Computed values

MACE-MPA-0 (machine-learned potential) predicts that Mn2Pd3Au3 in Pmmm, orthorhombic has a bulk modulus of 143 GPa.
EAM (force field) gives Ta6W5Mo in Immm, orthorhombic a bulk modulus of 238 GPa.
r²SCAN+U gives Ba2AlWO6 in I4/mmm a bulk modulus of 175 GPa.
LAK gives α-alumina in R-3c, rhombohedral a bulk modulus of 259 GPa. When it is measured, the bulk modulus is 252 GPa (300 K, isothermal, isotropic average from single-crystal moduli).
r²SCAN+rVV10 gives CdSnGeSb2 in Imma a bulk modulus of 47 GPa.
r2SCAN gives CaMg5Ga2 in Immm, orthorhombic a bulk modulus of 43 GPa.
r2SCAN gives Cu5O4(AsO4)2 in P-1 a bulk modulus of 73 GPa.
rVV10 gives TaTi2S5Se in P3m1, trigonal a bulk modulus of 48 GPa.
r2SCAN gives Pd2MnGa in Fm-3m, cubic a bulk modulus of 154 GPa.
r2SCAN gives LaCu3 in Pnma a bulk modulus of 86 GPa.
r2SCAN predicts that Sc3Ir3Ge2Si in P-62m, hexagonal has a bulk modulus of 180 GPa.
r2SCAN gives Sc4TiN5 in I4/m, tetragonal a bulk modulus of 229 GPa.